{"compound": "Cu2SnTe4", "space_group": "I-42m", "method": "r²SCAN+rVV10", "interband ε2 (3 eV)": 8.1, "interband ε2 (5 eV)": 8.5}
{"compound": "Ru2Ir3", "space_group": "C2/c", "method": "r²SCAN", "interband ε2 (0.5 eV)": 76, "interband ε2 (0.75 eV)": 48, "interband ε2 (1 eV)": 36, "interband ε2 (1.25 eV)": 43, "interband ε2 (1.5 eV)": 37, "interband ε2 (2 eV)": 36}
{"compound": "ScCuZn3", "space_group": "P21/m", "method": "r²SCAN", "interband ε2 (0.5 eV)": 77, "interband ε2 (0.75 eV)": 49, "interband ε2 (1 eV)": 43, "interband ε2 (1.25 eV)": 34, "interband ε2 (1.5 eV)": 25, "interband ε2 (2 eV)": 14}
{"compound": "NiIn2SnTe", "space_group": "P4/mmm", "method": "r²SCAN+rVV10", "interband ε2 (3 eV)": 21, "interband ε2 (5 eV)": 4.9}
{"compound": "AgSe2", "space_group": "Pa-3", "method": "r²SCAN", "interband ε2 (0.5 eV)": 20, "interband ε2 (0.75 eV)": 12, "interband ε2 (1 eV)": 7.8, "interband ε2 (1.25 eV)": 3.9, "interband ε2 (1.5 eV)": 2.4, "interband ε2 (2 eV)": 2.1}
{"compound": "V4AuInC2", "space_group": "P-6m2", "method": "r²SCAN", "interband ε2 (3 eV)": 13, "interband ε2 (5 eV)": 13}
{"compound": "Mg2Ir5SnB2", "space_group": "P4/mbm", "method": "r²SCAN", "interband ε2 (3 eV)": 13, "interband ε2 (5 eV)": 9.2}
{"compound": "FeRu3Si2", "space_group": "P4/mmm", "method": "r²SCAN", "interband ε2 (3 eV)": 18, "interband ε2 (5 eV)": 8.6}
{"compound": "V2FeAl", "space_group": "I4/mmm", "method": "r²SCAN", "interband ε2 (3 eV)": 20, "interband ε2 (5 eV)": 8.4}
{"compound": "HfPt5As", "space_group": "P4/mmm", "method": "r²SCAN", "interband ε2 (0.5 eV)": 75, "interband ε2 (0.75 eV)": 43, "interband ε2 (1 eV)": 29, "interband ε2 (1.25 eV)": 22, "interband ε2 (1.5 eV)": 24, "interband ε2 (2 eV)": 26}
{"compound": "Ba2Au3GaSn4", "space_group": "P-4m2", "method": "r²SCAN", "interband ε2 (3 eV)": 12, "interband ε2 (5 eV)": 6.0}
{"compound": "ScZr2NiCu2Ga3", "space_group": "Amm2", "method": "r²SCAN", "interband ε2 (0.5 eV)": 63, "interband ε2 (0.75 eV)": 36, "interband ε2 (1 eV)": 26, "interband ε2 (1.25 eV)": 27, "interband ε2 (1.5 eV)": 27, "interband ε2 (2 eV)": 20}
{"compound": "Y2RhPd", "space_group": "P4/mmm", "method": "r²SCAN", "interband ε2 (0.5 eV)": 42, "interband ε2 (0.75 eV)": 24, "interband ε2 (1 eV)": 22, "interband ε2 (1.25 eV)": 18, "interband ε2 (1.5 eV)": 13, "interband ε2 (2 eV)": 8.9}
{"compound": "TiGaAl", "space_group": "I41/amd", "method": "r²SCAN", "interband ε2 (0.5 eV)": 55, "interband ε2 (0.75 eV)": 49, "interband ε2 (1 eV)": 32, "interband ε2 (1.25 eV)": 25, "interband ε2 (1.5 eV)": 27, "interband ε2 (2 eV)": 22}
{"compound": "Au14InSn", "space_group": "P4/mmm", "method": "r²SCAN", "interband ε2 (0.5 eV)": 83, "interband ε2 (0.75 eV)": 35, "interband ε2 (1 eV)": 19, "interband ε2 (1.25 eV)": 11, "interband ε2 (1.5 eV)": 7.3, "interband ε2 (2 eV)": 8.0}
{"compound": "LaRu2GeN", "space_group": "Cmcm", "method": "r²SCAN", "interband ε2 (3 eV)": 14, "interband ε2 (5 eV)": 7.1}